r2SCAN+rVV10 gives Pa3K5Te8 (R-3m, #166) an E_hull of 33 meV per atom, a cohesive energy (E_coh) of 4.04 eV atom⁻¹, a ρ of 5.31 g/cm3 and a formation energy with SOC of -1.205 eV atom⁻¹.
r2SCAN meta-GGA predicts that Cs4CdZnPb2 (C2/m) has an E_hull of 2 meV per atom, a cohesive energy (E_coh) of 1.62 eV atom⁻¹, a ρ of 4.99 g/cm3 and a formation energy with SOC of -0.268 eV atom⁻¹.
r2SCAN meta-GGA gives CrBiPoO6 (P-31c, #163) an E_hull of 146 meV per atom, a cohesive energy (E_coh) of 4.15 eV atom⁻¹, a ρ of 7.76 g/cm3 and a formation energy with SOC of -1.236 eV atom⁻¹.
r2SCAN+rVV10 predicts that SnSbF5 (Pbcm, #57) has an E_hull of 0.0 meV per atom, a cohesive energy (E_coh) of 4.02 eV atom⁻¹, a ρ of 5.02 g/cm3 and a formation energy with SOC of -2.476 eV atom⁻¹.
r2SCAN+rVV10 gives GeAsP (P1, #1) an E_hull of 97 meV per atom, a cohesive energy (E_coh) of 3.50 eV atom⁻¹ and a ρ of 4.43 g/cm3.
r2SCAN meta-GGA predicts that FrNdS2O8 (P-3, #147) (remark: 4f levels left out) has an E_hull of 2 meV per atom, a ρ of 4.01 g/cm3 and a formation energy with SOC of -2.210 eV atom⁻¹.
r2SCAN meta-GGA predicts that Zn4NaAsP2 (R-3m, #166) has an E_hull of 0.0 meV per atom, a cohesive energy (E_coh) of 2.46 eV atom⁻¹ and a ρ of 4.58 g/cm3.
r2SCAN+rVV10 predicts that C12H24Cl2CuMn2N4O8 (P-1, #2) has an E_hull of 115 meV per atom, a cohesive energy (E_coh) of 4.46 eV atom⁻¹ and a ρ of 1.97 g/cm3.